r2SCAN run on Ge3 Ti4 V1 [P6322] finished: conventional cell volume = 248.3 Å³, number of atoms in the cell = 16